Simulation summary

CrTi2 (space group I4/mmm, No. 139) was studied in r2SCAN, where its energy above the convex hull equals 64 meV/atom, its cohesive energy equals 4.22 eV/atom, its DOS(EF) equals 0.56 per eV per atom, its unrenormalised electronic heat capacity coefficient equals 3.93 mJ/(mol K²) and its theoretical density equals 4.98 g/cm3.
La2Se4Sr (space group I-42d, No. 122) was studied in r²SCAN+rVV10, where its lattice vibrational entropy at 50 K equals 35.7 J/(mol K), its lattice vibrational entropy at 100 K equals 109.2 J/(mol K), its lattice vibrational entropy at 200 K equals 214.2 J/(mol K), its lattice vibrational entropy at 298 K equals 280.7 J/(mol K), its lattice vibrational entropy at 600 K equals 400.4 J/(mol K) and its lattice vibrational entropy at 1000 K equals 489.3 J/(mol K).